DFT results

MACE-MPA-0 (machine-learned potential) run on NiSi₂P₃ (space group Imm2) finished: unit-cell volume = 206.1 Å³, number of formula units Z = 2